Simulation summary

crystal & space group & functional & result \\
\hline
Ta5Nb3Pt2 & Amm2 & DFT (PBEsol) & cell volume per atom 17.0 Å³/atom \\
PtSbAs & P2$_{1}$3 & r2SCAN meta-GGA & formation energy -0.54 eV atom⁻¹ \\
CaY$_{2}$SnO$_{6}$ & R3 & HSE06 hybrid DFT & electronic dielectric constant 3.58; refraction index 1.89; optical anisotropy Δn 0.046; electronic zero-frequency reflectivity R(0) 0.095; high-frequency polarizability α$_{∞}$ 15.3 Å³ per formula unit \\
VPd & P4/nmm & PET-OMat-S (machine-learned potential) & Hill-averaged shear modulus G$_{H}$ 27.17 GPa; isotropic Young's modulus in the Voigt–Reuss–Hill (VRH) scheme 77.60 GPa; elastic stiffness coefficient c$_{11}$ 203.5 GPa; elastic stiffness coefficient c$_{12}$ 197.2 GPa; elastic stiffness coefficient c$_{13}$ 155.2 GPa; elastic stiffness coefficient c$_{33}$ 202.0 GPa \\